Sr₂PtN₂ (I4/mmm, tetragonal) was studied in r²SCAN with spin–orbit coupling (remark: may be wrong, to judge by measurements), where its magnetic anisotropy constant equals -40.7 MJ/m³ and its magnetic anisotropy energy equals -24 meV per magnetic atom.